When LiSePS in Pm is calculated with PBEsol, the Debye temperature from elastic constants is 340.7 K. When RbHoO2 (0001) (R-3m) on top of MoTe2 (0001) (P63/mmc) is calculated with r2SCAN+rVV10, the interface separation energy is 0.295 J/m², the closest atomic contact across the interface is 3.97 angstrom and the dipole potential step across the interface is -2.58 eV. When CoZn6 in Cmmm is calculated with r2SCAN, the shear modulus is 57.2 GPa, the modulus of elasticity is 144 GPa, the Poisson's ratio is 0.26, the mass density is 7.57 g cm⁻³, the bulk modulus is 98.2 GPa and the universal anisotropic index is 0.49. When NbS8W3 in Pmm2 is calculated with r2SCAN+rVV10, the unscreened Drude plasma energy is 1.72 eV, the minimum unscreened plasma energy over polarizations is 1.02 eV, the lowest plasmon energy is 22.50 eV, the threshold photon energy ħω_ib for interband absorption is 0.36 eV, the fraction of incident sunlight absorbed by an opaque specimen is 69 % and the visible light transmission (VLT) through a 10 nm film is 53 %. When CsDy2Ag3Te5 in Cmcm is calculated with r2SCAN+rVV10, the main component Vzz of the EFG tensor at Cs is 4.08 ×10²¹ V/m², the Cs quadrupolar asymmetry parameter ηQ is 0.32, the abs(CQ) for Cs is 0.338 MHz and the highest Cs NQR frequency is 0.072 MHz. When calcium nitride fluoride (Ca2NF) in R-3m is calculated with HSE06, the calculated band gap is 3.1 eV. We ran r2SCAN+rVV10 on AlBi9Ca11 in Iba2 and found that its Bader volume averaged over Ca sites is 15.9 Å^3, its Bader volume averaged over Al sites is 16.1 Å^3 and its Bader volume averaged over Bi sites is 50.9 Å^3. When a native O interstitial in ilmenite magnesium metastannate (in the growth that favours it most) is calculated with r2SCAN with HSE06 band edges, the ΔEf(q = +2) with the Fermi energy at the VBM is 1.59 eV, the ΔEf(q = +1) with the Fermi energy at the VBM is 2.15 eV, the ΔEf(q = 0) with the Fermi energy at the VBM is 3.34 eV, the ΔEf(q = -1) with the Fermi energy at the VBM is 6.96 eV and the ΔEf(q = -2) with the Fermi energy at the VBM is 10.20 eV. When BiLa6Zn5 in Cmmm is calculated with r2SCAN, the reflectance (λ = 450 nm) is 48 %, the reflectance (λ = 550 nm) is 61 %, the reflectance (λ = 633 nm) is 62 % and the reflectance (λ = 650 nm) is 61 %. When In2LaMg in P4/mmm is calculated with r2SCAN, the La 5d PDOS per atom integrated over occupied states is 2.7, the lanthanum 5d band centre (filled states only, Fermi level at zero) is -1.64 eV, the La 4f PDOS per atom integrated over occupied states is 0.1, the lanthanum 4f band centre (filled states only, Fermi level at zero) is -1.16 eV, the In 5s PDOS per atom integrated over occupied states is 1.2 and the indium 5s band centre (filled states only, Fermi level at zero) is -5.15 eV. We ran r2SCAN on AsLaS3 in Pna21 and found that its highest electromechanical coupling k² in the thickness-shear mode is 6.2 %, its maximum clamped-film piezoelectric constant e31,f is 0.48 C m⁻² and its energy harvesting figure of merit in the optimum orientation is 1.3 GPa. When diyttrium trisulfide (Y2S3) in Pnma is calculated with r2SCAN, the high-frequency dielectric constant is 7.17, the ionic permittivity is 10.0, the index of refraction is 2.68, the Δn is 0.087, the reflectance in the transparent region below the gap is 0.208 and the electronic polarizability is 17.4 Å³ per formula unit. In experiments on Y2S3 (P21/m), the refractive index is 2.61 (at 589 nm, only one index listed). We ran r2SCAN on LaP2Pd5 in Immm and found that its unscreened Drude plasma energy is 3.16 eV, its minimum unscreened plasma energy over polarizations is 3.06 eV, its lowest plasmon energy is 13.99 eV, its Q_LSP (−ε′/ε″) at 633 nm is 0.01, its fraction of incident sunlight absorbed by an opaque specimen is 47 % and its visible light transmission (VLT) through a 10 nm film is 35 %. When cadmium hafnate (CdHfO3) in R-3 (on the lattice of CaHfO3) is calculated with HSE06+BSE, the index of refraction n at a wavelength of 589 nm accounting for electron-hole attraction is 2.192. We ran r2SCAN on BiCa2IrN in P4/mmm and found that its unscreened Drude plasma energy is 5.57 eV, its minimum unscreened plasma energy over polarizations is 3.74 eV, its lowest plasmon energy is 14.53 eV, its Q_LSP (−ε′/ε″) at 633 nm is 0.61 and its fraction of incident sunlight absorbed by an opaque specimen is 43 %. We ran HSE06 on In10NiS10 in Pbam and found that its calculated min. direct gap is 0.33 eV, its calculated band-gap energy (incl. SOC) is 0.33 eV and its calculated direct band gap with SOC is 0.33 eV. When CuTi2Zn3 in Pmm2 is calculated with r2SCAN, the elastic constant C44 is 89.2 GPa, the elastic constant C55 is 57.3 GPa and the elastic constant C66 is 60.1 GPa. We ran r2SCAN+U on Sr3Mn2HfO9 in P-3m1 and found that its density of states effective mass for electrons is 5.3 m₀, its conduction band effective density of states Nc at 300 K is 3.1e+20 cm⁻³, its energy offset of the next same-spin conduction band is 0.00 eV, its hole eff. mass is 2.1 m₀, its m*_DOS,h is 3.5 m₀ and its valence band effective density of states Nv at 300 K is 1.6e+20 cm⁻³. When Cs4Ca4AsPSb2 in Aem2 (at 3 GPa) is calculated with PET-OMAD-S (machine-learned potential), the mean atomic volume is 34 Å³/atom. When Al5GaTi4 in P4/m is calculated with r2SCAN, the heat of formation is -0.5 eV atom⁻¹. We ran r2SCAN+U on Ca2O6PuRb3 in C2/m and found that its magnetisation μ0M is 0.17 T. We ran r2SCAN on As3CsO8 in C2/c (at 600 K) and found that its median free path ℓ of the phonons that carry heat is 2.6 nm, its median velocity of the phonons responsible for heat conduction is 2.0 km s⁻¹ and its median heat-carrier lifetime is 1.3 ps. We ran r2SCAN with spin–orbit coupling on p-type conduction in MgTe4Zn3 in I-42m and found that its (PF/τ)_max (300 K) is 6.2 ×10¹⁰ W/(m K² s), its (PF/τ)_max (600 K) is 18 ×10¹⁰ W/(m K² s) and its (PF/τ)_max (900 K) is 34 ×10¹⁰ W/(m K² s). We ran r2SCAN on AgPd8Te2 in C2/m and found that its real part of the dielectric function at 633 nm is -7.2 and its imaginary relative permittivity (2nk) at 633 nm is 22.